Simulation summary

Q: What does r2SCAN+rVV10 give for Ba6Pd2HBr3 (C2/m)?
A: The real part of the dielectric constant at a wavelength of 633 nm is 1.1 and the optical dielectric constant (imaginary part, 633 nm) is 3.2.

Task: estimate the DFT-r2SCAN result for orthorhombic NbVIrPt (Pmmm, No. 47).
Answer: real part of the dielectric constant at a wavelength of 633 nm 7.8 and optical dielectric constant (imaginary part, 633 nm) 31

Q: What does DFT-r2SCAN give for hexagonal Sc₃NiRh₂In₃ (P-62m, No. 189)?
A: The real part of the dielectric constant at a wavelength of 633 nm is 4.1 and the optical dielectric constant (imaginary part, 633 nm) is 20.

Task: estimate the DFT-r2SCAN result for Sc3NiPd2 (P4/mmm).
Answer: real part of the dielectric constant at a wavelength of 633 nm -3.4 and optical dielectric constant (imaginary part, 633 nm) 7.3

Q: What does DFT-r2SCAN give for tetragonal RuZn (P4/nmm, No. 129)?
A: The real part of the dielectric constant at a wavelength of 633 nm is 21 and the optical dielectric constant (imaginary part, 633 nm) is 53.

Q: What does DFT-r2SCAN give for cubic FeRuPtAl (F-43m, No. 216)?
A: The real part of the dielectric constant at a wavelength of 633 nm is 12 and the optical dielectric constant (imaginary part, 633 nm) is 26.

Q: What does DFT-r2SCAN give for tetragonal La₅AgAl₄ (P4/mmm, No. 123)?
A: The real part of the dielectric constant at a wavelength of 633 nm is -6.7 and the optical dielectric constant (imaginary part, 633 nm) is 23.

Q: What does DFT-r2SCAN give for Pr4Pd10In21 (C2/m)?
A: The real part of the dielectric constant at a wavelength of 633 nm is -4.2 and the optical dielectric constant (imaginary part, 633 nm) is 24.

Task: estimate the DFT-r2SCAN result for YCo3 (R-3m).
Answer: real part of the dielectric constant at a wavelength of 633 nm -2.4 and optical dielectric constant (imaginary part, 633 nm) 25

Task: estimate the DFT-r2SCAN result for Sr4Mg3Pd2 (C2/m).
Answer: real part of the dielectric constant at a wavelength of 633 nm -8.4 and optical dielectric constant (imaginary part, 633 nm) 8.0

Q: What does DFT-r2SCAN give for MgMnZn4 (F-43m)?
A: The real part of the dielectric constant at a wavelength of 633 nm is -7.9 and the optical dielectric constant (imaginary part, 633 nm) is 31.

Q: What does DFT-r2SCAN give for hexagonal Sc₆PtAs₂ (P-62m, No. 189)?
A: The real part of the dielectric constant at a wavelength of 633 nm is -2.2 and the optical dielectric constant (imaginary part, 633 nm) is 13.

Task: estimate the DFT-r2SCAN result for tetragonal CaPtAuGe₂ (P4/nmm, No. 129).
Answer: real part of the dielectric constant at a wavelength of 633 nm -7.1 and optical dielectric constant (imaginary part, 633 nm) 15

Q: What does DFT-r2SCAN give for Mg3HfPt12 (P4/mmm)?
A: The real part of the dielectric constant at a wavelength of 633 nm is 6.7 and the optical dielectric constant (imaginary part, 633 nm) is 25.

Task: estimate the DFT-r2SCAN result for Ba3Rh2In4 (C2/m).
Answer: real part of the dielectric constant at a wavelength of 633 nm -3.1 and optical dielectric constant (imaginary part, 633 nm) 14

Task: estimate the DFT-r2SCAN result for trigonal Sc₃AgAu₂ (P-3m1, No. 164).
Answer: real part of the dielectric constant at a wavelength of 633 nm -2.7 and optical dielectric constant (imaginary part, 633 nm) 5.9

Q: What does DFT-r2SCAN give for orthorhombic Y₃Cu₂Ga₉ (Immm, No. 71)?
A: The real part of the dielectric constant at a wavelength of 633 nm is 1.6 and the optical dielectric constant (imaginary part, 633 nm) is 29.

Q: What does r2SCAN+rVV10 give for monoclinic CsNiS (C2/m, No. 12)?
A: The real part of the dielectric constant at a wavelength of 633 nm is 4.2 and the optical dielectric constant (imaginary part, 633 nm) is 1.0.

Q: What does DFT-r2SCAN give for tetragonal LaPt₃Ga₄ (P4/mmm, No. 123)?
A: The real part of the dielectric constant at a wavelength of 633 nm is -11 and the optical dielectric constant (imaginary part, 633 nm) is 9.2.

Q: What does DFT-r2SCAN give for cubic LaYAuZn (F-43m, No. 216)?
A: The real part of the dielectric constant at a wavelength of 633 nm is -2.9 and the optical dielectric constant (imaginary part, 633 nm) is 13.

Task: estimate the DFT-r2SCAN result for tetragonal Fe₂Rh₅Cu (I4/mmm, No. 139).
Answer: real part of the dielectric constant at a wavelength of 633 nm -16 and optical dielectric constant (imaginary part, 633 nm) 36

Task: estimate the DFT-r2SCAN result for monoclinic Sc₂RhGa₂ (C2/m, No. 12).
Answer: real part of the dielectric constant at a wavelength of 633 nm -4.3 and optical dielectric constant (imaginary part, 633 nm) 18

Task: estimate the DFT-r2SCAN result for YNi4Zn2 (I4/mmm).
Answer: real part of the dielectric constant at a wavelength of 633 nm -6.2 and optical dielectric constant (imaginary part, 633 nm) 23

Task: estimate the DFT-r2SCAN result for tetragonal BaAu₃In₄ (P4/mmm, No. 123).
Answer: real part of the dielectric constant at a wavelength of 633 nm -16 and optical dielectric constant (imaginary part, 633 nm) 20